Computed values

Within r²SCAN, InAl4N5 (indium aluminum nitride) (R-3m, No. 166) (P = 4 GPa) is found to have a ΔV/V0 of -1.515 %.